DFT results

formula & space group & theory & result \\
\hline
AgMo2SbO8 & I-4, No. 82 & r²SCAN & unit cell volume (Z = 2) 310.3 Å³ \\
In2BPBi2 & I-4m2, No. 119 & LDA & unit cell volume (Z = 2) 323.7 Å³ \\
GdP5 & P21/m, No. 11 & CHGNet 0.3.0 (machine-learned potential) & unit cell volume (12 atoms) 242.7 Å³; volume per atom 20.22 Å³ \\
BaIn2(P2O7)2 & C2/c, No. 15 & r²SCAN & unit cell volume (Z = 4) 1127 Å³ \\
cubic perovskite SrTiO3 & - & revPBE & unit cell volume 62.16 Å³; number of formula units Z 1 \\
SrAg3 & Pmmn & SOGGA & unit cell volume (8 atoms) 184.7 Å³ \\
Al2ZrO5 & Cmcm, No. 63 & LDA & unit cell volume (Z = 4) 348.2 Å³ \\
Ti3Mo5 & C2, No. 5 & r2SCAN+SOC & unit cell volume (Z = 2) 251.6 Å³; volume per atom 15.73 Å³ \\
Y2LiSi2 & P4/mbm, No. 127 & AM05 & unit cell volume (10 atoms) 207.9 Å³ \\
thortveitite-type Sc2Si2O7 & - & PET-MAD-S 1.6 (machine-learned potential) & unit cell volume (Z = 2) 253.4 Å³; volume per atom 11.52 Å³ \\
ZrTe3O8 & Ia-3, No. 206 & r²SCAN & unit cell volume (96 atoms) 1478 Å³; volume per atom 15.40 Å³ \\
cubic Cu3N & - & GGA-PBEsol & unit cell volume (4 atoms) 53.60 Å³ \\
YScIn2N4 & R-3m, No. 166 & PET-MAD-S 1.6 (machine-learned potential) & unit cell volume (hexagonal axes, 48 atoms) 610.5 Å³; volume per atom 12.72 Å³ \\
MgZn2O3 & Fmmm, No. 69 & r²SCAN & unit cell volume 230.8 Å³; number of formula units Z 4 \\
RhAgCu4 & P4/mmm, No. 123 & HISS & unit cell volume (Z = 1) 79.36 Å³ \\
TiRuWN3 & Pm, No. 6 & GGA-PBEsol & unit cell volume (12 atoms) 118.6 Å³ \\